Simulation summary

KCaP₃O₉ [Pnma, orthorhombic] by r²SCAN → hole effective mass along the b axis 4.3 m_0, hole effective mass along c 46 m_0
a-Si₀.₉₅Al₀.₀₅O₁.₃₄N₀.₄₂₃ by r²SCAN (remark: a learned potential made the glass) → static dielectric constant ε0 4.975
Hf₃Pd₃Al₂ [P6₃/mcm, hexagonal] by r²SCAN → shortest Al–Al distance 2.61 Å, nearest-neighbour bond length d(Pd–Al) 2.72 Å, nearest-neighbour bond length d(Hf–Pd) 2.73 Å
Ca₅Al₅Bi [P6̄m2, hexagonal] by r²SCAN → principal EFG component Vzz at the Bi site 1.02 ×10²¹ V/m², EFG asymmetry (Bi) 0.00, absolute value of the nuclear quadrupole coupling constant of bismuth 10.4 MHz, frequency of the uppermost Bi NQR line 1.74 MHz
LaBiH₂I₄ [C2/m, monoclinic] by PET-OMat-S+D3(BJ) (machine-learned potential) → frequency of the lowest Γ-point optical mode (negative values denote imaginary frequencies) -176.9 1/cm
AgGaSnO₂ [P1, triclinic] by r2SCAN+rVV10 → crystallographic density Dx 7.55 g/cm^3, E_hull (compound itself excluded from the hull) 58 meV atom⁻¹, cohesive energy of the solid 4.38 eV per atom, density of states at the Fermi level 0.09 per eV per atom
KC₃ON₄H [P2₁/c, monoclinic] by r²SCAN → total magnetic moment per atom 0.00 Bohr magnetons per atom
ScNiAs [F4̄3m, cubic] by r²SCAN → K/μ 1.68, longitudinal sound velocity vL 6.11 km s⁻¹, transverse sound velocity 3.52 km s⁻¹, average sound velocity 3.91 km s⁻¹, Debye temperature TD 460 K, theoretical minimum κL 1.1 W/m-K
HfAuCuIn [F4̄3m, cubic] by PET-OMAD-S (machine-learned potential) → cell volume per atom 17.4 Å^3/atom
NbRhPdPt [I4̄m2, tetragonal] by r²SCAN → Fermi-level DOS projected onto Nb 4d orbitals (per eV per Nb atom) 0.73, Fermi-level DOS projected onto Rh 4d orbitals (per eV per Rh atom) 0.66, Fermi-level DOS projected onto Pd 4d orbitals (per eV per Pd atom) 0.45, Fermi-level DOS projected onto Pt 5d orbitals (per eV per Pt atom) 0.37
Li₄Sr₃Si₂N₆ [C2/m, monoclinic] by r²SCAN → elastic stiffness constant C46 12.2 GPa
FrCrF₅ [Pnma, orthorhombic] by r2SCAN+U → nearest-neighbour bond length d(Cr–F) 1.78 Å, nearest-neighbour bond length d(Fr–F) 3.24 Å
Hf₂NiAsP [P6₃/mmc, hexagonal] by HSE06 → calculated energy band gap 0.00 eV
C₁₆H₂₄Cl₂N₂O₄ [P1̄, triclinic] by r2SCAN+rVV10 → hull distance 199 meV atom⁻¹, cohesive energy of the solid 4.53 eV per atom, crystallographic density Dx 1.57 g/cm^3
Zr4Pd5In [P4/mmm] by SevenNet-l3i5 (machine-learned potential) → K0 117 GPa
NaAgCdS2 [P3m1] by r²SCAN → formation energy from the elements -0.75 eV per atom
CaAuGa₅ [P4/mmm, tetragonal] by r²SCAN → average Ca Bader charge 1.27 e, average Au Bader charge -1.17 e, average Ga Bader charge -0.02 e
AlB2-type YB2 [P6/mmm], (10-11) surface by r²SCAN → work function 3.20 eV
trigonal Sb₂Te(0001)/trigonal SnS₂(0001) interface by r2SCAN+rVV10 (remark: this method failed a lab check: work of separation) → separation work 0.26 J/m2
P63/mmc Mg(10-11) on Imma MgB7(010) by r2SCAN+rVV10 with HSE06 band edges (remark: this method failed a lab check: a barrier's change between two metals on one substrate) → Schottky barrier to the conduction band 0.826 eV, Schottky barrier to the valence band 1.33 eV
cobalt carbonate [Pnma, orthorhombic], 600 K by r2SCAN+U → frequency below which phonons contribute 50% of κL 89 1/cm, frequency below which phonons contribute 90% of κL 228 1/cm
GaN channel with an a-Ga₀.₉B₀.₁O₁.₅ dielectric by dielectric-dependent PBE0 (remark: a learned potential made the glass) → calculated gate dielectric bandgap 5.128 eV
KSi₂P₃ [C2/c, monoclinic], silicon-site vacancy (VSi), 4e site at (0, 0.06, 0.25), most favorable growth conditions for the defect by r2SCAN with HSE06 band edges (remark: further charges may be stable) → formation energy at the VBM for charge state +2 0.98 eV, formation energy at the VBM for charge state 0 1.66 eV, formation energy at the VBM for charge state -1 3.54 eV, formation energy at the VBM for charge state -2 4.94 eV
HfPd₁₄In [P4/mmm, tetragonal] by r²SCAN → density of states at the Fermi energy 0.84 per eV per atom
Ba₃MgRuIrO₉ [P3̄m1, trigonal] by r²SCAN → hull distance 3 meV atom⁻¹, cohesive energy of the solid 5.36 eV per atom, crystallographic density Dx 7.07 g/cm^3, ΔHf (incl. SOC) -2.251 eV per atom
BiRuO₄ [Pc, monoclinic] by r²SCAN (remark: without LO-TO splitting) → highest Γ-point phonon frequency 708 1/cm
RbZnSbTe₃ [Cmcm, orthorhombic] by HSE06 → calculated smallest direct band-gap energy Eg,dir 0.41 eV, calculated energy gap including spin-orbit interaction 0.07 eV, calculated smallest direct gap including spin–orbit coupling (SOC) 0.36 eV
NaYTe4O10 [P42/nbc] by PBE+D3 → calculated energy band gap 3.12 eV
hexagonal PuH3 [P63/mmc] by r²SCAN → average Pu Bader charge 1.77 e, average H Bader charge -0.59 e
AgAuS₂ [P2₁/c, monoclinic] by r2SCAN shifted to the HSE06 gap → calculated absorption threshold measured from the band-gap energy 0.54 eV, direct absorption onset at α = 10 μm⁻¹ 1.79 eV, ideal solar cell efficiency η (thickness L = 0.5 μm, direct absorption) 16.8 %
CsCeCdSe3 [Cmcm], at 300 K by r2SCAN+rVV10 → lattice thermal conductivity κL 1.1 W/m-K, lattice thermal conductivity κl in the absence of isotopic disorder 1.1 W/m-K, lattice thermal conductivity at a crystallite size of 100 nm 0.93 W/m-K, phonon thermal diffusivity Dph 0.92 mm²/s, CV 1.23 MJ/(m³ K), anharmonic linewidth/frequency (heat-capacity-weighted, %) 2.1
Sr₆Fe(CN₂)₂N₃ [P2₁2₁2, orthorhombic] by r2SCAN shifted to the HSE06 gap → calculated absorption threshold measured from the band-gap energy 0.02 eV, coefficient of direct absorption for 589 nm light 9.0 per μm, ideal solar cell efficiency η (thickness L = 0.5 μm, direct absorption) 28.5 %